DFT results

Ta6NbRh intermetallic in Amm2 by DFT-r2SCAN → elastic modulus c44 74.8 GPa, elastic modulus c55 82.6 GPa, elastic modulus c66 84.6 GPa
C18H16CdN14O2 in P-1 by r²SCAN+rVV10 → elastic modulus c44 23.9 GPa, elastic modulus c55 6.7 GPa, elastic modulus c66 8.4 GPa, elastic modulus c14 2.1 GPa, elastic modulus c15 -0.1 GPa, elastic modulus c16 -1.4 GPa